Formula & Symmetry & System & Method & Magnetic moment [μB per atom] \\
\hline
Cd4SeS3 & Pmn21 & - & DFT (r2SCAN) & 0.0 \\
cubic LiMgCoPb & F$\bar{4}$3m & cell parameters taken from LiMgPtPb & AM05 & 0.2 \\
orthorhombic MgZn$_{3}$Ga$_{2}$ & Immm & - & r2SCAN+rVV10 & 0.0 \\
trigonal K$_{2}$Ni$_{2}$Si$_{2}$O$_{7}$ & P$\bar{3}$1m & - & r2SCAN+U & 0.0 \\